DFT results

## rhombohedral ZrNb2Co9 (R-3m)
r2SCAN + SOC results
magnetocrystalline anisotropy coefficient: 2.38 MJ/m³
magnetic anisotropy energy (MAE): 0.26 meV per magnetic atom
μ₀H_K: 5.8 T
dimensionless magnetic hardness (κ): 1.69
theoretical maximum energy product: 210 kJ/m³
spin-only magnetisation: 1.03 T

## rhombohedral YMg2Ni9 (R-3m)
r2SCAN + SOC results
magnetocrystalline anisotropy coefficient: -0.12 MJ/m³
magnetic anisotropy energy (MAE): -0.013 meV per magnetic atom
spin-only magnetisation: 0.23 T

## trigonal LuFePoO6 (P-31c)
r2SCAN + SOC results
magnetocrystalline anisotropy coefficient: 0.030 MJ/m³

## trigonal Fe7Al2 (P-3m1)
r2SCAN + SOC results
magnetocrystalline anisotropy coefficient: 0.50 MJ/m³
magnetic anisotropy energy (MAE): 0.049 meV per magnetic atom
μ₀H_K: 0.68 T
dimensionless magnetic hardness (κ): 0.43
theoretical maximum energy product: 636 kJ/m³
spin-only magnetisation: 1.86 T

## trigonal FeRhIr (P3m1)
r2SCAN + SOC results
magnetocrystalline anisotropy coefficient: 11.3 MJ/m³
magnetic anisotropy energy (MAE): 2.9 meV per magnetic atom

## tetragonal Co2NiInC (P4/mmm)
r2SCAN + SOC results
magnetocrystalline anisotropy coefficient: -0.50 MJ/m³
magnetic anisotropy energy (MAE): -0.087 meV per magnetic atom

## tetragonal Hf3Co2Zn (P4/mmm)
r2SCAN + SOC results
magnetocrystalline anisotropy coefficient: 2.44 MJ/m³
magnetic anisotropy energy (MAE): 0.75 meV per magnetic atom

## orthorhombic Ta5MnRu6 (Immm)
r2SCAN + SOC results
magnetocrystalline anisotropy coefficient: 0.19 MJ/m³
magnetic anisotropy energy (MAE): 0.22 meV per magnetic atom
μ₀H_K: 1.3 T
dimensionless magnetic hardness (κ): 1.31
theoretical maximum energy product: 27 kJ/m³
spin-only magnetisation: 0.37 T

## Sc2MnPdC (P4/mmm)
r2SCAN + SOC results
magnetocrystalline anisotropy coefficient: -0.35 MJ/m³
magnetic anisotropy energy (MAE): -0.17 meV per magnetic atom

## monoclinic V2MnGa2 (C2/m)
r2SCAN + SOC results
magnetocrystalline anisotropy coefficient: 0.43 MJ/m³
magnetic anisotropy energy (MAE): 0.062 meV per magnetic atom

## hexagonal Hf6FeZn2 (P-62m)
r2SCAN + SOC results
magnetocrystalline anisotropy coefficient: 0.44 MJ/m³
magnetic anisotropy energy (MAE): 0.48 meV per magnetic atom

## hexagonal MnPt5 (P-62m)
r2SCAN + SOC results
magnetocrystalline anisotropy coefficient: -3.53 MJ/m³
magnetic anisotropy energy (MAE): -2.0 meV per magnetic atom

## rhombohedral VMn11Ga2Al2 (R-3m)
r2SCAN + SOC results
magnetocrystalline anisotropy coefficient: -0.097 MJ/m³
magnetic anisotropy energy (MAE): -0.012 meV per magnetic atom
spin-only magnetisation: 0.81 T

## orthorhombic TaCrGa (Imma)
r2SCAN + SOC results
magnetocrystalline anisotropy coefficient: 6.57 MJ/m³
magnetic anisotropy energy (MAE): 1.8 meV per magnetic atom

## hexagonal VNi6Pt (P-6m2)
r2SCAN + SOC results
magnetocrystalline anisotropy coefficient: -2.71 MJ/m³
magnetic anisotropy energy (MAE): -1.5 meV per magnetic atom
spin-only magnetisation: 0.08 T

## rhombohedral Zr3VFe8 (R3m)
r2SCAN + SOC results
magnetocrystalline anisotropy coefficient: 0.27 MJ/m³
magnetic anisotropy energy (MAE): 0.032 meV per magnetic atom
μ₀H_K: 0.76 T
dimensionless magnetic hardness (κ): 0.65
theoretical maximum energy product: 156 kJ/m³
spin-only magnetisation: 0.89 T

## Mn2GaC (R-3m)
r2SCAN + SOC results
magnetocrystalline anisotropy coefficient: -0.56 MJ/m³
magnetic anisotropy energy (MAE): -0.079 meV per magnetic atom

## tetragonal V4Cr3Fe (P4/mmm)
r2SCAN + SOC results
magnetocrystalline anisotropy coefficient: 0.030 MJ/m³
magnetic anisotropy energy (MAE): 0.0023 meV per magnetic atom
spin-only magnetisation: 0.16 T

## CoIr5 (Cmmm)
r2SCAN + SOC results
magnetocrystalline anisotropy coefficient: 3.18 MJ/m³
magnetic anisotropy energy (MAE): 1.6 meV per magnetic atom

## tetragonal HfCo2Cu (P4/mmm)
r2SCAN + SOC results
magnetocrystalline anisotropy coefficient: 1.80 MJ/m³
magnetic anisotropy energy (MAE): 0.29 meV per magnetic atom
spin-only magnetisation: 0.20 T

## monoclinic La2Fe2P2N (C2/m)
r2SCAN + SOC results
magnetocrystalline anisotropy coefficient: 0.97 MJ/m³
magnetic anisotropy energy (MAE): 0.37 meV per magnetic atom

## tetragonal SrFeAuP (P4/nmm)
r2SCAN + SOC results
magnetocrystalline anisotropy coefficient: 0.27 MJ/m³
magnetic anisotropy energy (MAE): 0.14 meV per magnetic atom

## Hf2CoIr2CuGa2 (P-4m2)
r2SCAN + SOC results
magnetocrystalline anisotropy coefficient: 0.80 MJ/m³
magnetic anisotropy energy (MAE): 0.60 meV per magnetic atom

## orthorhombic Mg3Mn4O7 (Immm)
r2SCAN + SOC results
magnetocrystalline anisotropy coefficient: 0.25 MJ/m³
magnetic anisotropy energy (MAE): 0.055 meV per magnetic atom